Calculated properties

Formula & Symmetry & experimental value & Functional & Result \\
\hline
SeS & P212121 & SeS (phase not stated): density 3.056 g/cm³ (273 K) & r2SCAN+rVV10 & hull distance 56 meV atom⁻¹; atomization energy per atom 2.83 eV atom⁻¹; crystallographic density D$_{x}$ 3.52 g/cm3 \\
LiNa$_{4}$At$_{5}$ & R$\bar{3}$m, rhombohedral & - & r2SCAN+rVV10 & hull distance 4 meV atom⁻¹; crystallographic density D$_{x}$ 5.54 g/cm3; E$_{form}$ (SOC) -1.118 eV atom⁻¹ \\
KHS$_{2}$O$_{7}$ & P2$_{1}$/c, monoclinic & - & r2SCAN meta-GGA & hull distance 0.0 meV atom⁻¹; atomization energy per atom 4.15 eV atom⁻¹; crystallographic density D$_{x}$ 2.38 g/cm3 \\
Na$_{6}$I$_{5}$Cl & C2/m, monoclinic & - & r2SCAN+rVV10 & hull distance 19 meV atom⁻¹; atomization energy per atom 2.85 eV atom⁻¹; crystallographic density D$_{x}$ 3.62 g/cm3; E$_{form}$ (SOC) -1.553 eV atom⁻¹ \\
Cs$_{2}$KPu$_{3}$O$_{12}$ (cesium potassium plutonium oxide) & R$\bar{3}$m, rhombohedral & - & r2SCAN meta-GGA & hull distance 23 meV atom⁻¹; atomization energy per atom 4.95 eV atom⁻¹; crystallographic density D$_{x}$ 6.13 g/cm3; E$_{form}$ (SOC) -2.484 eV atom⁻¹ \\
PdSrTeO$_{6}$ & P312, trigonal & - & r2SCAN meta-GGA & hull distance 0.0 meV atom⁻¹; atomization energy per atom 4.32 eV atom⁻¹; crystallographic density D$_{x}$ 5.47 g/cm3; E$_{form}$ (SOC) -1.517 eV atom⁻¹ \\
PaO$_{2}$Cl & Cmcm, orthorhombic & - & r2SCAN+rVV10 & hull distance 0.0 meV atom⁻¹; atomization energy per atom 6.88 eV atom⁻¹; crystallographic density D$_{x}$ 6.35 g/cm3; E$_{form}$ (SOC) -3.435 eV atom⁻¹ \\
TlW2MoO8 & P-3m1 & - & r2SCAN+U & hull distance 26 meV atom⁻¹; crystallographic density D$_{x}$ 6.05 g/cm3 \\